According to r²SCAN, CeTiO4 (space group #15) has a unit-cell volume of 288.5 Å³ and a number of atoms in the cell of 24.
According to r²SCAN, eta-Mo6Ni6C has a unit-cell volume of 1270 Å³ and a number of atoms in the cell of 104.
At the HSE12 level, CoCu2Sn4 (space group #12) shows a unit-cell volume (14 atoms) of 261.1 Å³.
According to PET-OMat-S (machine-learned potential), rutile TiO2 (space group #136) has a unit-cell volume (6 atoms) of 64.21 Å³ and a volume per atom of 10.70 Å³.
According to PET-OMat-S (machine-learned potential), Ti2Nb3Fe (space group R-3m) has a unit-cell volume (hexagonal axes, 18 atoms) of 310.9 Å³ and a volume per atom of 17.27 Å³.
According to LDA, zinc-blende GeC (space group F-43m) has a unit-cell volume (8 atoms) of 92.91 Å³.
At the GGA-PBEsol level, Li2TeO4 (space group #91) shows a unit-cell volume (28 atoms) of 305.3 Å³.
According to GGA-PBEsol, HfWCAl (space group #160) has a unit-cell volume (hexagonal axes, Z = 3) of 175.5 Å³ and a volume per atom of 14.63 Å³.
At the SG4 level, BiSbO4 (space group #88) shows a unit-cell volume (24 atoms) of 323.3 Å³.
According to r²SCAN, Sc2Mn3Co (space group #12) has a unit-cell volume (12 atoms) of 185.5 Å³.
According to GGA-PBEsol, BeCu2GeSe2S2 (space group C2) has a unit-cell volume of 292.9 Å³, a number of formula units Z of 2 and a volume per atom of 18.30 Å³.
At the HSE level, Ti3TaNb2Mn3Ru3 (space group Cmm2) shows a unit-cell volume of 341.8 Å³, a number of formula units Z of 2 and a volume per atom of 14.24 Å³.
At the optB88-vdW level, CS2 (space group #64) shows a unit-cell volume (Z = 4) of 301.4 Å³.
At the r2SCAN+rVV10 level, MgZnBeS3 (space group P21) shows a unit-cell volume of 221.5 Å³, a number of formula units Z of 2 and a volume per atom of 18.46 Å³.
At the r2SCAN+rVV10 level, NaGe30MoTe32 (space group #160) shows a unit-cell volume (hexagonal axes, 192 atoms) of 5188 Å³ and a volume per atom of 27.02 Å³.
At the r2SCAN+rVV10 level, Al4P2AsSb (space group #121) shows a unit-cell volume of 367.4 Å³, a number of formula units Z of 2 and a volume per atom of 22.97 Å³.
At the PBE+D3 level, CaSi2B2O8 (space group #62) shows a unit-cell volume of 549.6 Å³ and a number of atoms in the cell of 52.
At the r²SCAN level, La3Pd3Au2 (space group #189) shows a unit-cell volume of 188.7 Å³ and a number of atoms in the cell of 8.
According to SevenNet-l3i5+D3(BJ) (machine-learned potential), BaMgTi2O6 (space group #160) has a unit-cell volume (hexagonal axes, 30 atoms) of 376.5 Å³.
At the revPBE+D3(BJ) level, Sn3Ge3P8 (space group #146) shows a unit-cell volume (hexagonal axes) of 844.1 Å³ and a number of atoms in the cell of 42.
At the r²SCAN level, Ba4Nb3F23 (space group Cc) shows a unit-cell volume (120 atoms) of 1783 Å³ and a volume per atom of 14.86 Å³.
At the LDA level, Sr3W2O9 (space group #167) shows a unit-cell volume (hexagonal axes) of 1055 Å³, a number of atoms in the cell of 84 and a volume per atom of 12.56 Å³.
At the AM05 level, In2GaAlO6 (space group #187) shows a unit-cell volume (10 atoms) of 112.7 Å³.
At the GGA-PBEsol level, IrRu3O8 (space group #71) shows a unit-cell volume (24 atoms) of 248.0 Å³.
According to r2SCANh, Ra2TeF2 (space group #139) has a unit-cell volume (Z = 2) of 291.4 Å³ and a volume per atom of 29.14 Å³.
According to r²SCAN, Ca2NbSnO6 (space group #87) has a unit-cell volume (20 atoms) of 254.5 Å³.
According to GGA-PBEsol, YZnGa2 (space group P4/mmm) has a unit-cell volume (4 atoms) of 73.11 Å³.
At the r²SCAN level, Hf2Pd2Ge (space group #127) shows a unit-cell volume (10 atoms) of 180.5 Å³.
According to rVV10, C14H10Br2 (space group P21/c) has a unit-cell volume of 577.4 Å³ and a number of formula units Z of 2.
At the r2SCAN+rVV10 level, Cr2Sn2S5 (space group #1) shows a unit-cell volume of 1505 Å³ and a number of atoms in the cell of 72.
At the r2SCAN+rVV10 level, Hf4CO (space group #109) shows a unit-cell volume of 374.8 Å³ and a number of atoms in the cell of 24.
At the r²SCAN level, Ta4CuC (space group #198) shows a unit-cell volume of 358.8 Å³ and a number of formula units Z of 4.